| Compound | Symmetry | Theory | Result |
|---|---|---|---|
| orthorhombic AgLi2F3 | Immm | r2SCAN+SOC | conventional cell volume 129.6 Å³; number of formula units Z 2 |
| monoclinic Ru4AgPt3 | P2/m | DFT-PBEsol | unit-cell volume (8 atoms) 114.7 Å³; volume per atom 14.34 Å³ |
| Zr2Tl | I4/mmm | DFT-r2SCAN | cell volume (Z = 2) 138.2 Å³; volume per atom 23.03 Å³ |
| rhombohedral MoSn2SiO6 | R3 | rVV10 | unit cell volume (hexagonal axes) 455.6 Å³; number of formula units Z 3 |
| MgLaPdAg | R3m | DFT-r2SCAN | volume of the unit cell (hexagonal axes, 12 atoms) 275.3 Å³ |
| orthorhombic SnNiSc | Pnma | DFT-r2SCAN | cell volume 215.9 Å³; number of atoms in the cell 12 |
| orthorhombic AuNb5 | Cmmm | DFT-HSE06 | cell volume V (12 atoms) 211.3 Å³ |
| orthorhombic CuLaS2 | Pmma | PBEsol0 | unit cell volume 192.4 Å³; number of formula units Z 2 |